Computed values

crystal	space group	system	method	remark	result
ZnPtLaGe2	P4/nmm, no. 129	-	r²SCAN	-	formation energy per atom -0.85 eV atom⁻¹
P6/mmm TaB2(10-11) on Fm-3m MgO(100)	-	-	r2SCAN+rVV10 with HSE06 band edges	this method failed a lab check: a barrier's change between two metals on one substrate	E_c − E_F at the interface 3.14 eV; E_F − E_v at the interface 3.56 eV
Ni6SiS2	I4mm	-	DFT-LDA	-	near-Fermi-level density of states (DOS, window half-width ≈ 0.4 eV) 0.637 states/eV per atom
Hf3Ge2	P4/mbm	at 7.5 GPa	HSE03	-	near-Fermi-level density of states (DOS, window half-width ≈ 0.2 eV) 0.535 states/eV per atom
La3S4	I-43d	spin-orbit: if heavy	r²SCAN	-	clean-limit λ_L (r2SCAN, SOC-corrected where applicable) 151 nm; intrinsic coherence length ξ_0 (r²SCAN, SOC-corrected where applicable) 5 nm; r2SCAN pairing gap variation over the Fermi surface, with spin-orbit correction if any 14 %
K3La2AsS2	R-3m	-	r2SCAN+rVV10	-	net magnetization 0.00 μB/atom
HfNCl on Mo0.5W0.5Te2	-	-	r2SCAN+rVV10	-	binding energy between the layers 14.34 meV/Å²; van der Waals gap 3.589 Å; interfacial dipole -0.122 eV
pyrite-type FeTe2	-	(001) surface plane, film thickness 6.2 Å	DFT-LDA	-	surface ionization energy 4.82 eV
In3Se	R-3m, no. 166	-	r2SCAN+rVV10	-	ε_2^inter(3 eV) 13; ε_2^inter(5 eV) 3.8
ordered Sn0.3Ge0.4Si0.3	Imm2, no. 44	(001) biaxial strain, ε = +0.75%	r²SCAN	-	strain energy 0.967 meV/atom; mean biaxial stress (tension positive) 0.880 GPa
SnCa2Te3	P-3m1, no. 164	-	MACE-MPA-0 (machine-learned potential)	-	volume 33.1 A^3/atom
Ba3MoO6	C2/m	-	r²SCAN	-	stiffness coefficient c11 167 GPa; stiffness coefficient c12 52.4 GPa; stiffness coefficient c13 77.9 GPa; stiffness coefficient c22 144 GPa; stiffness coefficient c23 89.6 GPa; stiffness coefficient c33 145 GPa
TePI	P3m1, no. 156	-	PET-MAD-S 1.6+D3(BJ) (machine-learned potential)	-	bulk modulus K 26 GPa
NaCaAlSi2O7	P21	-	r²SCAN	-	3p-projected electron count per Al site in the occupied bands 0.7; VBM-referenced center of mass of the occupied Al 3p partial DOS -3.72 eV; 3p-projected electron count per Si site in the occupied bands 0.9; VBM-referenced center of mass of the occupied Si 3p partial DOS -3.98 eV; 2p-projected electron count per O site in the occupied bands 5.2; VBM-referenced center of mass of the occupied O 2p partial DOS -2.39 eV
AuSeO3	P-1, no. 2	at a temperature of 300 K	r2SCAN+rVV10	-	phononic part of the thermal conductivity 3.4 W/mK; lattice contribution to thermal conductivity in the isotopically pure limit 3.4 W/mK; κ_lat (grain size 100 nm) 2.7 W/mK; phonon thermal diffusivity 1.6 mm²/s; C_V/V 2.08 MJ/(m³ K); heat-capacity-weighted anharmonic linewidth (% of frequency) 2.1
PdNbSi	I4mm, no. 107	-	SevenNet-l3i5 (machine-learned potential)	-	formation energy per atom -0.46 eV atom⁻¹